Computed values

[r2SCAN] tetragonal ScIr2Ga [P4/mmm]: nearest-neighbour bond length d(Ir–Ga) = 2.65 Å, nearest-neighbour bond length d(Sc–Ir) = 2.75 Å
[r2SCAN+rVV10] rhombohedral Li2SrCaBr6 [R3]: nearest-neighbour bond length d(Li–Br) = 2.66 Å, nearest-neighbour bond length d(Ca–Br) = 2.88 Å, nearest-neighbour bond length d(Sr–Br) = 3.00 Å
[r2SCAN] CeCoCd [Cmcm]: nearest-neighbour bond length d(Ce–Co) = 2.63 Å, nearest-neighbour bond length d(Co–Cd) = 2.69 Å
[r2SCAN] cubic NbMnFe4 [F-43m]: Fe–Fe nearest-neighbor distance = 2.39 Å, nearest-neighbour bond length d(Mn–Fe) = 2.82 Å, nearest-neighbour bond length d(Nb–Fe) = 2.82 Å
[r2SCAN] Mn2Pt9Au [P4/mmm]: nearest-neighbour bond length d(Mn–Pt) = 2.73 Å, Pt–Pt nearest-neighbor distance = 2.75 Å, nearest-neighbour bond length d(Pt–Au) = 2.78 Å
[r2SCAN+U] tetragonal CaLaNiO4 [I4mm]: nearest-neighbour bond length d(Ni–O) = 1.89 Å, nearest-neighbour bond length d(La–O) = 2.30 Å, nearest-neighbour bond length d(Ca–O) = 2.35 Å
[r2SCAN] orthorhombic BaSrSn2 [Amm2]: Sn–Sn nearest-neighbor distance = 2.97 Å, nearest-neighbour bond length d(Ba–Sn) = 3.55 Å, nearest-neighbour bond length d(Sr–Sn) = 3.55 Å
[r2SCAN+U] SrZnCo(PO4)2 [P-1]: nearest-neighbour bond length d(P–O) = 1.51 Å, nearest-neighbour bond length d(Zn–O) = 1.93 Å, nearest-neighbour bond length d(Co–O) = 2.02 Å, nearest-neighbour bond length d(Sr–O) = 2.53 Å